Calculated properties

Formula, Space group, Method, Result
tetragonal Sc₄PdAg₃, P4/mmm, GGA-PBEsol, conventional cell volume 150.8 Å³; number of formula units Z 1
cubic Li₂Pt₃Ge, P4₃32, r²SCAN, conventional cell volume (24 atoms) 388.8 Å³
tetragonal calcium fluoride (CaF₂), P4₂/mnm, r²SCAN, conventional cell volume (6 atoms) 95.04 Å³
Ni8Cu3Ga4Sn2Ge2, Pm, r²SCAN, conventional cell volume 262.0 Å³; number of formula units Z 1